Q: What does r²SCAN+U give for LiCoCrO3 (space group C2/m)?
A: The volume of the unit cell is 216.0 Å³ and the number of atoms in the cell is 24.

Task: estimate the PBEsol result for AlSc2In3N6 (space group P3m1).
Answer: unit cell volume (Z = 1) 136.6 Å³

Q: What does PET-OMat-S (machine-learned potential) give for V7Cu (space group I4/mmm)?
A: The cell volume (16 atoms) is 212.9 Å³ and the volume per atom is 13.30 Å³.

Q: What does PBEsol give for Ge2TiO6 (space group I4/mmm)?
A: The unit cell volume is 163.9 Å³, the number of formula units Z is 2 and the volume per atom is 9.108 Å³.

Task: estimate the r²SCAN+rVV10 result for Al3SbP2 (space group P-4m2).
Answer: volume of the conventional unit cell (12 atoms) 276.1 Å³

Task: estimate the PET-OMAD-S (machine-learned potential) result for In2PAs (space group P3m1).
Answer: volume of the conventional unit cell (4 atoms) 107.2 Å³

Task: estimate the LDA result for NbNiAl2 (space group Fm-3m).
Answer: unit-cell volume (Z = 4) 220.6 Å³ and volume per atom 13.79 Å³

Task: estimate the HISS result for Ca4MgTe4S (space group Immm).
Answer: conventional cell volume 590.0 Å³, number of formula units Z 2 and volume per atom 29.50 Å³

Q: What does PBEsol give for barium calcium tungstate (space group C2/m)?
A: The unit-cell volume (Z = 2) is 291.1 Å³.

Q: What does PBEsol give for Zn9AlGa2 (space group P-1)?
A: The unit cell volume is 179.3 Å³ and the number of atoms in the cell is 12.

Task: estimate the MACE-MPA-0 (machine-learned potential) result for V2Re7 (space group P-3m1).
Answer: unit cell volume 131.3 Å³ and number of formula units Z 1

Q: What does HSE06 give for VIr2Rh (space group P4/mmm)?
A: The volume of the unit cell (Z = 1) is 53.86 Å³ and the volume per atom is 13.46 Å³.

Task: estimate the r²SCAN result for Ir3TeBr7 (space group P3m1).
Answer: cell volume (11 atoms) 311.5 Å³

Q: What does r²SCAN give for sinoite (disilicon dinitride oxide)?
A: The volume of the unit cell is 237.4 Å³ and the number of formula units Z is 4.

Q: What does r²SCAN give for TaCoNi2 (space group Amm2)?
A: The unit cell volume is 189.9 Å³ and the number of atoms in the cell is 16.

Task: estimate the PBEsol result for Rh2HgSn (space group Fm-3m).
Answer: volume of the conventional unit cell 262.2 Å³ and number of atoms in the cell 16